First-principles data

## BaNiCuP2 (I-4m2)
r2SCAN results
energy above the convex hull: 35 meV/atom
atomization energy per atom: 4.21 eV per atom
Fermi-level density of states: 0.59 per eV per atom
Sommerfeld constant without mass enhancement: 7.00 mJ/(mol K²)
mass density: 5.67 g cm⁻³

## V4MoC4 (I4/m)
PBEsol+DMFT results
Sommerfeld coefficient: 12.762 mJ/(mol K²)

## ScCo2C (P6222)
PBEsol+DMFT results
Sommerfeld coefficient: 9.708 mJ/(mol K²)

## BaAlSn3 (I4mm)
PET-MAD, harmonic, at constant volume, on a structure that the potential relaxed and DFT didn't results
constant-volume heat capacity CV at 298 K (MLIP, harmonic approximation): 121.5 J/(mol K)

## Ru3Co (P63/mmc)
PBEsol+DMFT results
Sommerfeld coefficient: 14.764 mJ/(mol K²)

## BiIn2SbO8 (Cmmm)
r2SCAN results
Cv (T = 50 K): 37 J/(mol K)
Cv (T = 100 K): 100 J/(mol K)
Cv (T = 200 K): 182 J/(mol K)
Cv (T = 298 K): 229 J/(mol K)
Cv (T = 600 K): 277 J/(mol K)
Cv (T = 1000 K): 292 J/(mol K)

## Ni2CuGa2 (P4/mbm)
r2SCAN results
energy above the convex hull: 96 meV/atom
atomization energy per atom: 4.00 eV per atom
Fermi-level density of states: 0.41 per eV per atom
Sommerfeld constant without mass enhancement: 4.90 mJ/(mol K²)
mass density: 8.58 g cm⁻³

## AuNiBi2 (P-3m1)
PBEsol+DMFT results
Sommerfeld coefficient: 5.140 mJ/(mol K²)

## Hf10MnSb5 (I422)
r2SCAN results
energy above the convex hull: 0.0 meV/atom
atomization energy per atom: 5.49 eV per atom
Fermi-level density of states: 0.66 per eV per atom
Sommerfeld constant without mass enhancement: 25.0 mJ/(mol K²)
mass density: 12.09 g cm⁻³
formation energy E_f calculated with spin–orbit coupling (SOC): -0.521 eV per atom

## TaTi2C (Cmmm)
PBEsol+DMFT results
Sommerfeld coefficient: 9.060 mJ/(mol K²)

## RuI2Br (Ama2)
r2SCAN+rVV10 results
energy above the convex hull: 11 meV/atom
atomization energy per atom: 2.99 eV per atom
Fermi-level density of states: 0.45 per eV per atom
Sommerfeld constant without mass enhancement: 4.28 mJ/(mol K²)
mass density: 5.82 g cm⁻³
formation energy E_f calculated with spin–orbit coupling (SOC): -0.213 eV per atom

## SrNi2Ge2 (I4/mmm)
PBEsol+DMFT results
Sommerfeld coefficient: 8.575 mJ/(mol K²)

## Cu3SeS2 (Imm2)
r2SCAN, harmonic results
upper bound over lower bound of the lowest forbidden phonon frequency range (DFT-r2SCAN, 1 if there is none): 1.03
zero-point energy EZP from r2SCAN phonons: 34.3 meV/atom
DFT (r2SCAN) vibrational entropy at T = 298 K: 199.2 J/(mol K)

## Ag3MoI2Cl6 (C2/m)
r2SCAN+U+rVV10 results
energy above the convex hull: 72 meV/atom
Fermi-level density of states: 0.36 per eV per atom
Sommerfeld constant without mass enhancement: 10.2 mJ/(mol K²)
mass density: 4.70 g cm⁻³

## Zr3Ni4 (R-3)
r2SCAN results
energy above the convex hull: 32 meV/atom
atomization energy per atom: 5.52 eV per atom
Fermi-level density of states: 0.56 per eV per atom
Sommerfeld constant without mass enhancement: 9.17 mJ/(mol K²)
mass density: 7.83 g cm⁻³

## WV2Re2Al (Imm2), 1 + 1 superlattice
PBEsol+DMFT results
Sommerfeld coefficient: 10.002 mJ/(mol K²)

## Ta2O5 (Pmmn)
r2SCAN results
Cv (T = 50 K): 21.0 J/(mol K)
Cv (T = 100 K): 58.8 J/(mol K)
Cv (T = 200 K): 107.8 J/(mol K)
Cv (T = 298 K): 132.3 J/(mol K)
Cv (T = 600 K): 160.3 J/(mol K)
Cv (T = 1000 K): 168.7 J/(mol K)
experiment: Ta2O5 (phase not stated): heat capacity 135.2 J/(mol K) (298.15 K)

## MnNi14Ga (Amm2)
r2SCAN results
energy above the convex hull: 55 meV/atom
atomization energy per atom: 4.52 eV per atom
Fermi-level density of states: 1.00 per eV per atom
Sommerfeld constant without mass enhancement: 37.8 mJ/(mol K²)
mass density: 9.04 g cm⁻³

## Ac2SiI2 (R-3m)
r2SCAN+rVV10 results
Cv (T = 50 K): 71.5 J/(mol K)
Cv (T = 100 K): 102.0 J/(mol K)
Cv (T = 200 K): 117.5 J/(mol K)
Cv (T = 298 K): 121.5 J/(mol K)
Cv (T = 600 K): 124.0 J/(mol K)
Cv (T = 1000 K): 124.5 J/(mol K)

## ZnCr2F12 (P-1)
r2SCAN+U+rVV10 results
Cv (T = 50 K): 64 J/(mol K)
Cv (T = 100 K): 144 J/(mol K)
Cv (T = 200 K): 246 J/(mol K)
Cv (T = 298 K): 297 J/(mol K)
Cv (T = 600 K): 350 J/(mol K)
Cv (T = 1000 K): 364 J/(mol K)

## KCd(CO3)F (P-6c2)
r2SCAN results
Cv (T = 50 K): 42.0 J/(mol K)
Cv (T = 100 K): 80.5 J/(mol K)
Cv (T = 200 K): 112.0 J/(mol K)
Cv (T = 298 K): 127.4 J/(mol K)
Cv (T = 600 K): 152.6 J/(mol K)
Cv (T = 1000 K): 165.2 J/(mol K)

## ZrNbMo14 (Cmmm)
r2SCAN results
energy above the convex hull: 26 meV/atom
atomization energy per atom: 5.71 eV per atom
Fermi-level density of states: 0.51 per eV per atom
Sommerfeld constant without mass enhancement: 19.0 mJ/(mol K²)
mass density: 9.85 g cm⁻³

## a-Si–K–Zn–O (21.3 at.% Si, 12.8 at.% K, 8.5 at.% Zn and 57.4 at.% O)
r2SCAN+rVV10 results
remark: a learned potential made the glass; the cells have voids
lattice vibrational entropy at 300 K: 2.42 k_B per atom
zero-point energy (ZPE): 82.8 meV/atom

## LaCo2SiN (Cmcm), keeping the LaMn2SiN lattice
PBEsol+DMFT results
Sommerfeld coefficient: 31.610 mJ/(mol K²)

## Zn-doped Ni3In7 (Zn on 1/6 Ni sites)
r2SCAN results
relative volume of formation: -8.56 %
formation energy: -0.144 eV/atom
signed distance to the convex hull of competing phases (negative if stable): 0.012 eV/atom

## Sc5TiW2Zn4 (I4mm)
PBEsol+DMFT results
Sommerfeld coefficient: 34.94 mJ/(mol K²)

## BaFeRhP2 (I-4m2)
PBEsol+DMFT results
Sommerfeld coefficient: 5.570 mJ/(mol K²)

## Sr2Cu2ZrSe5 (C2/m)
r2SCAN+rVV10, harmonic results
upper bound over lower bound of the lowest forbidden phonon frequency range (DFT-r2SCAN, 1 if there is none): 1
zero-point energy EZP from r2SCAN phonons: 24.3 meV/atom
DFT (r2SCAN) vibrational entropy at T = 298 K: 395 J/(mol K)

## CaPb3 (Pm-3m)
PBEsol, harmonic, at constant volume results
isochoric heat capacity at T = 298 K from harmonic lattice dynamics (DFT-PBEsol): 98.4 J/(mol K)

## Sc3Hf (Imm2)
r2SCAN results
energy above the convex hull: 38 meV/atom
atomization energy per atom: 4.57 eV per atom
Fermi-level density of states: 0.95 per eV per atom
Sommerfeld constant without mass enhancement: 9.00 mJ/(mol K²)
mass density: 5.43 g cm⁻³
formation energy E_f calculated with spin–orbit coupling (SOC): 0.033 eV per atom

## LuRuZn2 (I4/mmm)
PBEsol+DMFT results
Sommerfeld coefficient: 3.748 mJ/(mol K²)

## Ge11Si18As3 (P1)
r2SCAN results
energy above the convex hull: 87 meV/atom
atomization energy per atom: 4.17 eV per atom
Fermi-level density of states: 0.22 per eV per atom
Sommerfeld constant without mass enhancement: 16.3 mJ/(mol K²)
mass density: 3.71 g cm⁻³